Calculated properties

## ZnMg₅O₆(131) slab (C2/m), outermost layer ZnMg5O6, subsurface ZnMg5O6, from the bulk band edges
DFT-r2SCAN results
surface electron affinity: 0.70 eV

## CuMg5O6 (C2/m), (10-1) surface, ending in O over CuMg5O4, from the bulk band edges
DFT-HSE06 results
surface electron affinity: 2.13 eV